Nb<sub>4</sub>Mn<sub>5</sub>Al [P4/mmm, #123]
functional: r²SCAN
(ρλ)_max (worst transport axis): 56.5 ×10⁻¹⁶ Ω m²
current spin polarization: 2 %

Ag<sub>4</sub>Au<sub>8</sub>Sb [Pmm2, #25]
functional: r²SCAN
(ρλ)_max (worst transport axis): 23.0 ×10⁻¹⁶ Ω m²